Simulation summary

With r2SCAN+D4, we obtain for half-Heusler MnNiSb [F-43m] a unit cell volume of 202.2 Å³, a number of formula units Z of 4 and a volume per atom of 16.85 Å³.

Calculations on Al8Re4Dy [I4/mmm, No. 139] with DFT-r2SCAN yield a unit cell volume (26 atoms) of 413.7 Å³.

Calculations on GaInTe5 [Cmc2_1, No. 36] with PET-MAD-S 1.6+D3(BJ) (machine-learned potential) yield a unit cell volume of 943.6 Å³, a number of formula units Z of 4 and a volume per atom of 33.70 Å³.

Calculations on PbSn2SiO8 [Cmm2, No. 35] with DFT-PBEsol yield a unit cell volume (Z = 2) of 274.3 Å³.

With DFT-r2SCAN, we obtain for Au5Cu5Ca2 [Pmmm, No. 47] a unit cell volume (Z = 1) of 210.7 Å³.

With revTPSS, we obtain for potassium metasilicate (K2SiO3) [P2_1/c, No. 14] a unit cell volume (Z = 12) of 1238 Å³.

With DFT-r2SCAN, we obtain for La3YSc4O12 [Pm] a unit cell volume (20 atoms) of 261.4 Å³.

With DFT (LDA), we obtain for GaIn3Se4 [I-42m, No. 121] a unit cell volume (16 atoms) of 392.3 Å³.

With rSCAN, we obtain for CdSe2 [Fm-3m, No. 225] a unit cell volume of 295.2 Å³, a number of formula units Z of 4 and a volume per atom of 24.60 Å³.

With DFT-r2SCAN, we obtain for NbGe3 [P-1, No. 2] a unit cell volume (80 atoms) of 1458 Å³.

With HISS, we obtain for ThBaF6 [Fm-3m, No. 225] a unit cell volume of 903.1 Å³ and a number of atoms in the cell of 32.

With DFT-r2SCAN, we obtain for HgCu2SiSe2Te2 [C2, No. 5] a unit cell volume of 406.6 Å³ and a number of atoms in the cell of 16.